r²SCAN's bands fitted to HSE06's (with spin-orbit coupling) run on rhombohedral Y2SiCl2 (R-3m, #166), temperature: 600, bands: hse06, carriers: electrons, doping: 20 finished: HSE06+SOC band gap of the bands used = 0.34 eV